Calculations on Ge5SSeTe3 in Cm with HSE06 hybrid DFT yield a unit-cell volume of 510.2 Å³ and a number of formula units Z of 2.